monoclinic La₄PtPTe₂ (P2/m) by r2SCAN+rVV10 => energy of formation -1.7 eV/atom
Ta in contact with GaP(001) by r2SCAN with HSE06 band edges (remark: this method failed a lab check: a barrier's change between two contacts on one III–V crystal; this method failed a lab check: a barrier's change between two nitrides or other such compounds on Si or Ge) => electron barrier 1.29 eV, hole barrier 0.94 eV
Y2CuFeO6 (P21/c), (010) surface, ending in 2 O over Y, from the bulk band edges by r2SCAN+U => surface electron affinity 5.2 eV
trigonal Ti₂SnO₆ (P3̄1m) by r2SCAN meta-GGA => nearest neighbours (Ti–O) 1.95 Å, nearest neighbours (Sn–O) 2.09 Å
rhombohedral ZrTi₆Sn₂Si₂ (R3m) by OFR2 => density of states within about 0.4 eV of the Fermi level 0.977 states/eV per atom, energy of mixing from ZrTi6Sn4 and ZrTi6Si4 in the R-3m structure 45.37 meV/atom
6H-CaAlSi (P63/mmc) by r2SCAN meta-GGA => rms displacement along one axis at 298 K (Ca) 0.102 Å, rms displacement along one axis at 298 K (Al) 0.133 Å, rms displacement along one axis at 298 K (Si) 0.098 Å
Sc4GaSnO (Cmcm) by r2SCAN meta-GGA => states at Fermi level with spin-orbit coupling 0.54 per eV per atom
BaScPt2Zn (I-4m2) by SevenNet-0 (machine-learned potential) => lowest optical phonon at the zone centre (negative if imaginary) 64.08 cm⁻¹
orthorhombic CsCdScF₆ (Imma) by r2SCAN shifted to the HSE06 gap => refractive index at 589 nm (along a) 1.48, refractive index at 589 nm (along b) 1.47, refractive index at 589 nm (along c) 1.48
cubic ordered Ga₀.₇₅Al₀.₂₅N (P4̄3m), V_Al defect, in the growth that favours it most by r2SCAN with HSE06 band edges => formation energy with Fermi level at valence band top (charge +3) 4.70 eV, formation energy with Fermi level at valence band top (charge +2) 5.48 eV, formation energy with Fermi level at valence band top (charge +1) 6.66 eV, formation energy with Fermi level at valence band top (charge -2) 11.27 eV, formation energy with Fermi level at valence band top (charge -3) 14.21 eV
AlTa4Se9 (P3m1) by r2SCAN+D4 => theoretical band gap 0.0 eV
AgAuTa2S4 (P-3m1) by r2SCAN meta-GGA => plasma frequency 1.42 eV, rms Fermi velocity 3.48 ×10⁵ m/s, resistivity times mean free path 88.7 ×10⁻¹⁶ Ω m², lowest plasma frequency 1.32 eV, highest plasma frequency 1.47 eV, resistivity times mean free path along best axis 77.0 ×10⁻¹⁶ Ω m²